DFT results

LiVCl₃ (space group No. 182), double counting: following, kelvin: 600 by PBEsol+DMFT at 600 K -> minimum of the magnetic-ion character at the VBM and at the CBM (DMFT, 0 if gapless or if the gap is set by a wide band) 88 %
CuHgO₂ (space group No. 88), double counting: following, kelvin: 600 by PBEsol+DMFT at 600 K -> minimum of the magnetic-ion character at the VBM and at the CBM (DMFT, 0 if gapless or if the gap is set by a wide band) 0.0 %
Cs₆V₂Cl₅F₇ (space group No. 123), double counting: following, kelvin: 600 by PBEsol+DMFT at 600 K -> minimum of the magnetic-ion character at the VBM and at the CBM (DMFT, 0 if gapless or if the gap is set by a wide band) 0.0 %
TiFeP (space group Pnma), double counting: fixed, kelvin: 600 by PBEsol+DMFT at 600 K with a fixed double counting -> minimum of the magnetic-ion character at the VBM and at the CBM (DMFT, 0 if gapless or if the gap is set by a wide band) 0.0 %
La2Mn2O5 (space group Ima2), double counting: following, kelvin: 600 by PBEsol+DMFT at 600 K -> minimum of the magnetic-ion character at the VBM and at the CBM (DMFT, 0 if gapless or if the gap is set by a wide band) 0.0 %, mean long-time local moment on manganese in dynamical mean-field theory 4.8 Bohr magnetons
KCrCl3 (space group P2/m), double counting: following, kelvin: 600 by PBEsol+DMFT at 600 K -> minimum of the magnetic-ion character at the VBM and at the CBM (DMFT, 0 if gapless or if the gap is set by a wide band) 71 %, mean long-time local moment on chromium in dynamical mean-field theory 4.0 Bohr magnetons
MnB2O4 (space group I-4), double counting: following, kelvin: 600 by PBEsol+DMFT at 600 K -> minimum of the magnetic-ion character at the VBM and at the CBM (DMFT, 0 if gapless or if the gap is set by a wide band) 59 %, mean long-time local moment on manganese in dynamical mean-field theory 4.9 Bohr magnetons
CaAcV₂O₆ (space group No. 44), double counting: following, kelvin: 600 by PBEsol+DMFT at 600 K -> minimum of the magnetic-ion character at the VBM and at the CBM (DMFT, 0 if gapless or if the gap is set by a wide band) 0.0 %
CoFeVO₄ (space group No. 74), double counting: fixed, kelvin: 600 by PBEsol+DMFT at 600 K with a fixed double counting -> minimum of the magnetic-ion character at the VBM and at the CBM (DMFT, 0 if gapless or if the gap is set by a wide band) 0.0 %
Lu₂Mn₂O₅ (space group No. 63), double counting: following, kelvin: 600 by PBEsol+DMFT at 600 K -> minimum of the magnetic-ion character at the VBM and at the CBM (DMFT, 0 if gapless or if the gap is set by a wide band) 6 %, mean long-time local moment on manganese in dynamical mean-field theory 4.8 Bohr magnetons
Co₂TeO₆ (space group No. 149), double counting: fixed, kelvin: 600 by PBEsol+DMFT at 600 K with no U on the anions and a fixed double counting -> minimum of the magnetic-ion character at the VBM and at the CBM (DMFT, 0 if gapless or if the gap is set by a wide band) 0.0 %
Ni₃O₄ (space group No. 227), double counting: fixed, kelvin: 600 by PBEsol+DMFT at 600 K with a fixed double counting -> minimum of the magnetic-ion character at the VBM and at the CBM (DMFT, 0 if gapless or if the gap is set by a wide band) 0.0 %
Tl₂CoPdF₆ (space group No. 123), double counting: following, kelvin: 600 by PBEsol+DMFT at 600 K -> minimum of the magnetic-ion character at the VBM and at the CBM (DMFT, 0 if gapless or if the gap is set by a wide band) 82 %
manganese titanate-I, double counting: following, kelvin: 600 by PBEsol+DMFT at 600 K -> minimum of the magnetic-ion character at the VBM and at the CBM (DMFT, 0 if gapless or if the gap is set by a wide band) 0.0 %, mean long-time local moment on manganese in dynamical mean-field theory 4.8 Bohr magnetons
τ-manganese aluminum (space group No. 123) by PBEsol+DMFT at 600 K with a fixed double counting -> minimum of the magnetic-ion character at the VBM and at the CBM (DMFT, 0 if gapless or if the gap is set by a wide band) 0.0 %, mean long-time local moment on manganese in dynamical mean-field theory 2.6 Bohr magnetons
Fe₅Be₂P (space group No. 140), double counting: fixed, kelvin: 1200 by PBEsol+DMFT at 1200 K with a fixed double counting -> minimum of the magnetic-ion character at the VBM and at the CBM (DMFT, 0 if gapless or if the gap is set by a wide band) 0.0 %
MnPtSi (space group No. 62), double counting: fixed, kelvin: 600 by PBEsol+DMFT at 600 K with a fixed double counting -> minimum of the magnetic-ion character at the VBM and at the CBM (DMFT, 0 if gapless or if the gap is set by a wide band) 0.0 %, mean long-time local moment on manganese in dynamical mean-field theory 3.3 Bohr magnetons
CoFeS₄ (space group No. 14), double counting: fixed, kelvin: 600 by PBEsol+DMFT at 600 K with a fixed double counting -> minimum of the magnetic-ion character at the VBM and at the CBM (DMFT, 0 if gapless or if the gap is set by a wide band) 0.0 %
CrRh (space group No. 194), kelvin: 600 by PBEsol+DMFT at 600 K -> minimum of the magnetic-ion character at the VBM and at the CBM (DMFT, 0 if gapless or if the gap is set by a wide band) 0.0 %
Cs₂NiFeO₄ (space group No. 8), double counting: following, kelvin: 600 by PBEsol+DMFT at 600 K -> minimum of the magnetic-ion character at the VBM and at the CBM (DMFT, 0 if gapless or if the gap is set by a wide band) 26 %
FeThBr6 (space group P1), double counting: following, kelvin: 600 by PBEsol+DMFT at 600 K -> minimum of the magnetic-ion character at the VBM and at the CBM (DMFT, 0 if gapless or if the gap is set by a wide band) 4 %
Sr3Mn2O7 (space group I4/mmm) by PBEsol+DMFT at 600 K -> minimum of the magnetic-ion character at the VBM and at the CBM (DMFT, 0 if gapless or if the gap is set by a wide band) 72 %, mean long-time local moment on manganese in dynamical mean-field theory 2.9 Bohr magnetons
VCrB2 (space group Amm2) by PBEsol+DMFT at 600 K with a fixed double counting -> minimum of the magnetic-ion character at the VBM and at the CBM (DMFT, 0 if gapless or if the gap is set by a wide band) 0.0 %
MnRuOs₃ (space group No. 63), double counting: fixed, kelvin: 600 by PBEsol+DMFT at 600 K with a fixed double counting -> minimum of the magnetic-ion character at the VBM and at the CBM (DMFT, 0 if gapless or if the gap is set by a wide band) 0.0 %
CuCo₃Ru₄O₁₂ (space group No. 204), double counting: fixed, kelvin: 600 by PBEsol+DMFT at 600 K with a fixed double counting -> minimum of the magnetic-ion character at the VBM and at the CBM (DMFT, 0 if gapless or if the gap is set by a wide band) 0.0 %
V2MoO6 (space group P42/mnm), double counting: following, kelvin: 600 by PBEsol+DMFT at 600 K -> minimum of the magnetic-ion character at the VBM and at the CBM (DMFT, 0 if gapless or if the gap is set by a wide band) 62 %
CrFe₂AlGe₂ (space group No. 65), double counting: fixed, kelvin: 600 by PBEsol+DMFT at 600 K with a fixed double counting -> minimum of the magnetic-ion character at the VBM and at the CBM (DMFT, 0 if gapless or if the gap is set by a wide band) 0.0 %
double perovskite La₂MnTiO₆, double counting: following, kelvin: 600 by PBEsol+DMFT at 600 K -> minimum of the magnetic-ion character at the VBM and at the CBM (DMFT, 0 if gapless or if the gap is set by a wide band) 1 %
TlMnO(OH)₃ (space group No. 5), double counting: following, kelvin: 600 by PBEsol+DMFT at 600 K -> minimum of the magnetic-ion character at the VBM and at the CBM (DMFT, 0 if gapless or if the gap is set by a wide band) 36 %
Mn₂Pd₃As (space group No. 164), double counting: fixed, kelvin: 600 by PBEsol+DMFT at 600 K with a fixed double counting -> minimum of the magnetic-ion character at the VBM and at the CBM (DMFT, 0 if gapless or if the gap is set by a wide band) 0.0 %, mean long-time local moment on manganese in dynamical mean-field theory 4.1 Bohr magnetons
K₂CoPdF₆ (space group No. 2), double counting: following, kelvin: 600 by PBEsol+DMFT at 600 K -> minimum of the magnetic-ion character at the VBM and at the CBM (DMFT, 0 if gapless or if the gap is set by a wide band) 24 %
Na2Co3Ni9As7 (space group P-6), double counting: fixed, kelvin: 600 by PBEsol+DMFT at 600 K with a fixed double counting -> minimum of the magnetic-ion character at the VBM and at the CBM (DMFT, 0 if gapless or if the gap is set by a wide band) 0.0 %